According to HSE06 with spin–orbit coupling, free holes in Sr4BiAsO (I4mm) has a peak thermoelectric power factor per relaxation time at 300 K of 5.5 ×10¹⁰ W/(m K² s), a peak thermoelectric power factor per relaxation time at 600 K of 10 ×10¹⁰ W/(m K² s) and a peak thermoelectric power factor per relaxation time at 900 K of 16 ×10¹⁰ W/(m K² s). At the r2SCAN with spin–orbit coupling level, electrons in CuCd2InS4 (I-42m) (remark: The undoped crystal's own electrons and holes change the coefficient by 10 μV/K or more up to 10¹⁸ per cm³ at 900 K, and the second set's often at heavier doping and lower temperature too. Those values hang on the gap, and on giving electrons and holes the same relaxation time. r2SCAN usually makes a gap too narrow. HSE06 gives these bands a gap of 1.47 eV) shows a peak thermoelectric power factor per relaxation time at 300 K of 1.3 ×10¹⁰ W/(m K² s), a peak thermoelectric power factor per relaxation time at 600 K of 3.6 ×10¹⁰ W/(m K² s) and a peak thermoelectric power factor per relaxation time at 900 K of 6.6 ×10¹⁰ W/(m K² s). At the HSE06 with spin–orbit coupling level, conduction electrons in BaZnZr2N4 (Cmcm) shows a peak thermoelectric power factor per relaxation time at 300 K of 3.5 ×10¹⁰ W/(m K² s), a peak thermoelectric power factor per relaxation time at 600 K of 10 ×10¹⁰ W/(m K² s) and a peak thermoelectric power factor per relaxation time at 900 K of 18 ×10¹⁰ W/(m K² s). According to r2SCAN with spin–orbit coupling, free holes in ZnAl2Se4 (zinc aluminum selenide) (Fd-3m) has a peak thermoelectric power factor per relaxation time at 300 K of 35 ×10¹⁰ W/(m K² s), a peak thermoelectric power factor per relaxation time at 600 K of 60 ×10¹⁰ W/(m K² s) and a peak thermoelectric power factor per relaxation time at 900 K of 74 ×10¹⁰ W/(m K² s). At the r2SCAN with spin–orbit coupling level, conduction electrons in chalcopyrite BeSnAs2 (remark: The undoped crystal's own electrons and holes change the coefficient by 10 μV/K or more up to 10¹⁸ per cm³ at 900 K, and the second set's often at heavier doping and lower temperature too. Those values hang on the gap, and on giving electrons and holes the same relaxation time. r2SCAN usually makes a gap too narrow. HSE06 gives these bands a gap of 1.22 eV) shows a peak thermoelectric power factor per relaxation time at 300 K of 15 ×10¹⁰ W/(m K² s), a peak thermoelectric power factor per relaxation time at 600 K of 54 ×10¹⁰ W/(m K² s) and a peak thermoelectric power factor per relaxation time at 900 K of 100 ×10¹⁰ W/(m K² s). According to r2SCAN with spin–orbit coupling, free holes in AgBiZrS4 (Imma) (remark: The undoped crystal's own electrons and holes change the coefficient by 10 μV/K or more up to 10¹⁸ per cm³ at 900 K, and the second set's often at heavier doping and lower temperature too. Those values hang on the gap, and on giving electrons and holes the same relaxation time. r2SCAN usually makes a gap too narrow. HSE06 gives these bands a gap of 1.32 eV) has a peak thermoelectric power factor per relaxation time at 300 K of 11 ×10¹⁰ W/(m K² s), a peak thermoelectric power factor per relaxation time at 600 K of 26 ×10¹⁰ W/(m K² s) and a peak thermoelectric power factor per relaxation time at 900 K of 35 ×10¹⁰ W/(m K² s). According to HSE06 with spin–orbit coupling, holes in Ba2Ca(BO3)2 (C2/m) has a peak thermoelectric power factor per relaxation time at 300 K of 14 ×10¹⁰ W/(m K² s), a peak thermoelectric power factor per relaxation time at 600 K of 26 ×10¹⁰ W/(m K² s) and a peak thermoelectric power factor per relaxation time at 900 K of 28 ×10¹⁰ W/(m K² s). At the HSE06 with spin–orbit coupling level, free holes in stannite Ag2CdSnSe4 shows a maximum PF/τ at 300 K with a Seebeck coefficient of at least 100 μV/K in magnitude of 7.6 ×10¹⁰ W/(m K² s). According to HSE06 with spin–orbit coupling, conduction electrons in SrCa3Sn2 (Pmc21) has a maximum PF/τ at 300 K with a Seebeck coefficient of at least 100 μV/K in magnitude of 9.1 ×10¹⁰ W/(m K² s). At the HSE06 with spin–orbit coupling level, free holes in K2CuNbSe4 (Fddd) shows a peak thermoelectric power factor per relaxation time at 300 K of 11 ×10¹⁰ W/(m K² s), a peak thermoelectric power factor per relaxation time at 600 K of 30 ×10¹⁰ W/(m K² s) and a peak thermoelectric power factor per relaxation time at 900 K of 44 ×10¹⁰ W/(m K² s). According to HSE06 with spin–orbit coupling, free holes in Ca5As3F (I4/mcm) has a peak thermoelectric power factor per relaxation time at 300 K of 5.8 ×10¹⁰ W/(m K² s), a peak thermoelectric power factor per relaxation time at 600 K of 18 ×10¹⁰ W/(m K² s) and a peak thermoelectric power factor per relaxation time at 900 K of 30 ×10¹⁰ W/(m K² s). At the r2SCAN with spin–orbit coupling level, holes in ZrP2Se6 (R3) shows a peak thermoelectric power factor per relaxation time at 300 K of 14 ×10¹⁰ W/(m K² s), a peak thermoelectric power factor per relaxation time at 600 K of 21 ×10¹⁰ W/(m K² s) and a peak thermoelectric power factor per relaxation time at 900 K of 23 ×10¹⁰ W/(m K² s).